Simulation summary

Task: estimate the mBEEF result for CsPd2H [Fd-3m] (remark: doubtful).
Answer: direction-averaged hole mass m$_{h}$ (harmonic mean) 0.744 m_0

Task: estimate the HSE06 + spin-orbit coupling result for the junction between AlGaP (93.75% Al) and AlGaAs (93.75% Al), strained to In$_{0.3125}$Al$_{0.6875}$P (001).
Answer: conduction band offset (Al$_{0.9375}$Ga$_{0.0625}$As relative to Al$_{0.9375}$Ga$_{0.0625}$P) 0.346 eV, valence band offset (Al$_{0.9375}$Ga$_{0.0625}$P relative to Al$_{0.9375}$Ga$_{0.0625}$As) -0.450 eV, computed band gap E$_{g}$ of Al$_{0.9375}$Ga$_{0.0625}$P 1.984 eV and computed band gap E$_{g}$ of Al$_{0.9375}$Ga$_{0.0625}$As 1.880 eV

Task: estimate the r2SCAN+rVV10 result for the AgCdTeI(10$\bar{1}$0) surface [#156] (remark: perhaps lowered by a distortion).
Answer: γ$_{surf}$ 0.34 J m-2

Task: estimate the r2SCAN result for As$_{2}$O$_{5}$ [#92].
Answer: maximum Pockels coefficient r$_{max}$ 0.42 pm/V, maximum n³r 2.61 pm/V and maximum n³r/ε with ε along the applied field 0.32 pm/V